Simulation summary

Crystal & Symmetry & Theory & Result \\
\hline
trigonal CoPdCu & P-3m1, #164 & MACE-MPA-0 (machine-learned potential) & unit cell volume 78.56 Å³; number of formula units Z 2 \\
orthorhombic Ca2LaTaN4 & Pmn21, #31 & DFT-r2SCAN & cell volume (Z = 2) 281.6 Å³ \\
orthorhombic MgIrAs & Pnma, #62 & DFT-r2SCAN & unit cell volume (12 atoms) 196.8 Å³; volume per atom 16.40 Å³ \\
tetragonal TaCoNi2Al4 & P4/mmm, #123 & PET-OMat-S (machine-learned potential) & unit cell volume 106.6 Å³; number of atoms in the cell 8 \\
In2GaBSb4 & Pmm2 & DFT-r2SCAN & unit cell volume (8 atoms) 230.9 Å³ \\
orthorhombic MgBe2O3 & Pca21, #29 & DFT-r2SCAN & volume of the unit cell 193.4 Å³; number of atoms in the cell 24 \\
tetragonal LuRu2Si2 & I4/mmm, #139 & optB88-vdW & unit cell volume 163.6 Å³; number of formula units Z 2 \\
orthorhombic CoPdP & Pnma, #62 & DFT-r2SCAN & unit cell volume 145.8 Å³; number of atoms in the cell 12; volume per atom 12.15 Å³ \\
SO2 & Pmc21 & PET-MAD-S 1.6+D3(BJ) (machine-learned potential) & unit-cell volume 327.0 Å³; number of formula units Z 8 \\
monoclinic Zn2PbSnTe4 & P2/m, #10 & PET-OMAD-S (machine-learned potential) & unit-cell volume 215.9 Å³; number of formula units Z 1 \\
cubic OsBe2Si & F-43m, #216 & DFT-HSE06 & cell volume 173.6 Å³; number of atoms in the cell 16; volume per atom 10.85 Å³ \\
tetragonal Li2ZnSiS4 & I-42m, #121 & DFT-HSE06 & cell volume (16 atoms) 307.0 Å³; volume per atom 19.19 Å³ \\
monoclinic HfTi2Si3C6 & Cm, #8 & PET-MAD-S 1.6+D3(BJ) (machine-learned potential) & unit cell volume (Z = 2) 288.0 Å³ \\
hexagonal ordered ZrPtGa0.5Al0.5 & P-6m2, #187 & MACE-MPA-0 (machine-learned potential) & volume of the unit cell (6 atoms) 105.6 Å³ \\
triclinic Ba5SrPb2Ti3SnO18 & P1, #1 & DFT-r2SCAN & cell volume V (Z = 1) 417.6 Å³ \\
Ba2LuVO6 & Fm-3m & DFT-HSE06 & cell volume 547.5 Å³; number of formula units Z 4; volume per atom 13.69 Å³ \\